AgPS (Pnma) was studied in PET-OMAD-S (machine-learned potential), where its lowest q = 0 optical phonon frequency ν_opt (minus sign if imaginary) equals 21.65 1/cm.

W4Cu (I4/m) was studied in EAM (force field), where its lowest q = 0 optical phonon frequency ν_opt (minus sign if imaginary) equals 126.6 1/cm.